At the r2SCAN+rVV10 shifted to the HSE06 gap level, stibnite Sb2S3 (Pnma) shows a calculated onset energy in excess of the band gap E_g of 0.16 eV, a direct-transition absorption onset at α = 10 × 10⁴ cm⁻¹ of 2.42 eV, a linear absorption coefficient (direct transitions, 589 nm) of 5.8 per μm and an ideal PCE at 0.5 μm absorber thickness (direct transitions only) of 21.0 %.
According to r2SCAN shifted to the HSE06 gap, Na4U3RuN8 (R-3m) has a calculated onset energy in excess of the band gap E_g of 0.13 eV, a direct-transition absorption onset at α = 10 × 10⁴ cm⁻¹ of 1.66 eV, a linear absorption coefficient (direct transitions, 589 nm) of 13 per μm and an ideal PCE at 0.5 μm absorber thickness (direct transitions only) of 30.3 %.
According to r2SCAN+rVV10 shifted to the HSE06 gap, Tl5I3Br2 (C2/m) has a calculated onset energy in excess of the band gap E_g of 0.09 eV, a direct-transition absorption onset at α = 10 × 10⁴ cm⁻¹ of 3.50 eV, a linear absorption coefficient (direct transitions, 589 nm) of 0.00 per μm and an ideal PCE at 0.5 μm absorber thickness (direct transitions only) of 8.6 %.
According to r2SCAN+U shifted to the HSE06 gap, monoclinic CaMnTiP3O12 (Cc) has a calculated onset energy in excess of the band gap E_g of 0.10 eV, a direct-transition absorption onset at α = 10 × 10⁴ cm⁻¹ of 3.28 eV, a linear absorption coefficient (direct transitions, 589 nm) of 0.00 per μm and an ideal PCE at 0.5 μm absorber thickness (direct transitions only) of 7.3 %.
At the r2SCAN shifted to the HSE06 gap level, monoclinic OsCa2Tl3O6 (C2/m) shows a calculated onset energy in excess of the band gap E_g of 0.17 eV, a direct-transition absorption onset at α = 10 × 10⁴ cm⁻¹ of 1.59 eV, a linear absorption coefficient (direct transitions, 589 nm) of 10 per μm and an ideal PCE at 0.5 μm absorber thickness (direct transitions only) of 26.7 %.
According to r2SCAN+rVV10 shifted to the HSE06 gap, tetragonal Au2PbCl8 (I422) has a calculated onset energy in excess of the band gap E_g of 0.35 eV, a direct-transition absorption onset at α = 10 × 10⁴ cm⁻¹ of 2.87 eV, a linear absorption coefficient (direct transitions, 589 nm) of 0.00 per μm and an ideal PCE at 0.5 μm absorber thickness (direct transitions only) of 9.7 %.
At the r2SCAN+rVV10 shifted to the HSE06 gap level, monoclinic IrCaF6 (C2/m) shows a calculated onset energy in excess of the band gap E_g of 0.25 eV, a direct-transition absorption onset at α = 10 × 10⁴ cm⁻¹ of 5.30 eV, a linear absorption coefficient (direct transitions, 589 nm) of 0.00 per μm and an ideal PCE at 0.5 μm absorber thickness (direct transitions only) of 7.1 %.
According to r2SCAN shifted to the HSE06 gap, orthorhombic PdSiSe (Pca21) has a calculated onset energy in excess of the band gap E_g of 0.51 eV, a direct-transition absorption onset at α = 10 × 10⁴ cm⁻¹ of 1.22 eV, a linear absorption coefficient (direct transitions, 589 nm) of 49 per μm and an ideal PCE at 0.5 μm absorber thickness (direct transitions only) of 7.0 %.
At the r2SCAN shifted to the HSE06 gap level, Ba3ZnIrO6 (C2/c) shows a calculated onset energy in excess of the band gap E_g of 0.16 eV and an ideal PCE at 0.5 μm absorber thickness (direct transitions only) of 22.4 %.
At the r2SCAN+rVV10 shifted to the HSE06 gap level, Ra2GaGeN (P21/m) shows a calculated onset energy in excess of the band gap E_g of 0.27 eV, a direct-transition absorption onset at α = 10 × 10⁴ cm⁻¹ of 1.02 eV, a linear absorption coefficient (direct transitions, 589 nm) of 29 per μm and an ideal PCE at 0.5 μm absorber thickness (direct transitions only) of 11.5 %.
According to r2SCAN shifted to the HSE06 gap, Y3GeO7 (C2221) has a calculated onset energy in excess of the band gap E_g of 0.13 eV, a direct-transition absorption onset at α = 10 × 10⁴ cm⁻¹ of 2.17 eV, a linear absorption coefficient (direct transitions, 589 nm) of 7.1 per μm and an ideal PCE at 0.5 μm absorber thickness (direct transitions only) of 26.2 %.
According to r2SCAN+rVV10 shifted to the HSE06 gap, monoclinic HfNa2GeTe4 (P2/m) has a calculated onset energy in excess of the band gap E_g of 0.63 eV, a direct-transition absorption onset at α = 10 × 10⁴ cm⁻¹ of 1.80 eV and an ideal PCE at 0.5 μm absorber thickness (direct transitions only) of 14.4 %.
At the r2SCAN+rVV10 shifted to the HSE06 gap level, orthorhombic PuCuBaTe3 (Cmcm) shows a calculated onset energy in excess of the band gap E_g of 0.18 eV, a direct-transition absorption onset at α = 10 × 10⁴ cm⁻¹ of 1.52 eV, a linear absorption coefficient (direct transitions, 589 nm) of 9.3 per μm and an ideal PCE at 0.5 μm absorber thickness (direct transitions only) of 27.4 %.
According to r2SCAN shifted to the HSE06 gap, monoclinic RuPrBa2O6 (C2/m) (remark: 4f levels left out) has a calculated onset energy in excess of the band gap E_g of 0.64 eV, a direct-transition absorption onset at α = 10 × 10⁴ cm⁻¹ of 3.07 eV, a linear absorption coefficient (direct transitions, 589 nm) of 0.00 per μm and an ideal PCE at 0.5 μm absorber thickness (direct transitions only) of 5.0 %.
According to r2SCAN+rVV10 shifted to the HSE06 gap, hexagonal AgLa3SiTe7 (P63) has a calculated onset energy in excess of the band gap E_g of 0.36 eV, a direct-transition absorption onset at α = 10 × 10⁴ cm⁻¹ of 2.39 eV, a linear absorption coefficient (direct transitions, 589 nm) of 2.2 per μm and an ideal PCE at 0.5 μm absorber thickness (direct transitions only) of 18.9 %.
According to r2SCAN+U shifted to the HSE06 gap, monoclinic V3MnLi4O8 (C2/m) has a calculated onset energy in excess of the band gap E_g of 0.58 eV, a direct-transition absorption onset at α = 10 × 10⁴ cm⁻¹ of 2.84 eV, a linear absorption coefficient (direct transitions, 589 nm) of 0.00 per μm and an ideal PCE at 0.5 μm absorber thickness (direct transitions only) of 7.1 %.